Computed values

Calculations on a Mn(Li) center in LiBa₂ReN₄ [No. 11] with HSE06 (remark: further charges may be stable) yield a transition level ε(2+/1+) measured from the VBM of 0.07 eV and a transition level ε(2+/1+) measured down from the CBM of 2.75 eV.

With r2SCAN, we obtain for amorphous Si52Y37Al11 oxide (remark: a learned potential made the glass) a zero-frequency dielectric constant of 8.84.